DFT results

Within r2SCAN, Cs2NaPbBr2Cl4 (I4/mmm, #139) is found to have a magnetic moment per atom of 0.0 Bohr magnetons per atom.
Ca2YFe2N5 (Immm, #71) was studied in r2SCAN, where its magnetic moment per atom equals 0.0 Bohr magnetons per atom.
Within r2SCAN+rVV10, Zr5Os (C2/m, #12) is found to have a magnetic moment per atom of 0.0 Bohr magnetons per atom.
TlBr (thallous bromide) (R-3, #148) was studied in PBE, where its magnetic moment per atom equals 0.0 Bohr magnetons per atom.
Within PBE, MgVO2 (R-3m, #166) is found to have a magnetic moment per atom of 0.8 Bohr magnetons per atom.
Within r2SCAN+rVV10, KAgO2 (P21/c) is found to have a magnetic moment per atom of 0.0 Bohr magnetons per atom.
Within PBE, BaNdCr2O6 (P4/mmm) (remark: 4f moments left out) is found to have a magnetic moment per atom of 0.0 Bohr magnetons per atom.
Within r2SCAN+rVV10, BaBi2O4Cl (P4/mmm) is found to have a magnetic moment per atom of 0.1 Bohr magnetons per atom.
Within PBEsol, MgPd4In3 (Im-3m, #229) is found to have a magnetic moment per atom of 0.0 Bohr magnetons per atom.
Within PBEsol, a (001) slab of FeMoSi2 (P2_1, #4) (d_slab = 9.4 Å) is found to have a magnetic moment per atom of 0.3 Bohr magnetons per atom.
Sc3Mn2Ge3 (Cmcm) was studied in PBE, where its magnetic moment per atom equals 0.0 Bohr magnetons per atom.
La5Ge3As (P6_3/mcm, #193) was studied in PBE, where its magnetic moment per atom equals 0.0 Bohr magnetons per atom.
Within r2SCAN, Hf2C (R-3m) is found to have a magnetic moment per atom of 0.0 Bohr magnetons per atom.
Heusler Ru2TiGa (Fm-3m) was studied in PBE, where its magnetic moment per atom equals 0.0 Bohr magnetons per atom.
Within HSE06+D3, Sc16Sn4O19F18 (P1, #1) is found to have a magnetic moment per atom of 0.0 Bohr magnetons per atom.
TeOBr2Cl2 (P1) was studied in optB86b-vdW, where its magnetic moment per atom equals 0.0 Bohr magnetons per atom.
Within r2SCAN+rVV10, ThFe2P2 (I4/mmm) is found to have a magnetic moment per atom of 0.0 Bohr magnetons per atom.
Within r2SCAN, NiPdZn2 (Pmmm, #47) is found to have a magnetic moment per atom of 0.0 Bohr magnetons per atom.
PbHg(SCN)4 (I222, #23) was studied in r2SCAN, where its magnetic moment per atom equals 0.0 Bohr magnetons per atom.
CuAuSe4 (P21/m) was studied in PBE, where its magnetic moment per atom equals 0.0 Bohr magnetons per atom.
Within PBE, V4C3 (R-3m) is found to have a magnetic moment per atom of 0.0 Bohr magnetons per atom.
Within r2SCAN+D4, BiGaTe (R-3m, #166) is found to have a magnetic moment per atom of 0.0 Bohr magnetons per atom.
TiAuGa (F-43m, #216) was studied in r2SCAN, where its magnetic moment per atom equals 0.0 Bohr magnetons per atom.
Within r2SCAN+rVV10, PbS2 (lead disulfide) (P-3m1, #164) is found to have a magnetic moment per atom of 0.0 Bohr magnetons per atom.
Within r2SCAN+rVV10, LiBaUN3 (Cmcm, #63) is found to have a magnetic moment per atom of 0.0 Bohr magnetons per atom.
Within r2SCAN, CaNi2Si2 (I4/mmm, #139) is found to have a magnetic moment per atom of 0.0 Bohr magnetons per atom.
Na2UF6 (Immm) was studied in r2SCAN, where its magnetic moment per atom equals 0.0 Bohr magnetons per atom.
Within PBE, Li2PtO3 (lithium platinate) (C2/m, #12) is found to have a magnetic moment per atom of 0.0 Bohr magnetons per atom.
Cs2Cu4ClF11 (P2_1, #4) was studied in r2SCAN, where its magnetic moment per atom equals 0.0 Bohr magnetons per atom.
Within rev-vdW-DF2, InOCl2 (C2/m, #12) is found to have a magnetic moment per atom of 0.0 Bohr magnetons per atom.
Cs2NaAlP2 (Ibam, #72) was studied in vdW-DF3-opt2, where its magnetic moment per atom equals 0.0 Bohr magnetons per atom.
Fr2PoI4Br2 (I4/mmm, #139) was studied in r2SCAN+rVV10, where its magnetic moment per atom equals 0.0 Bohr magnetons per atom.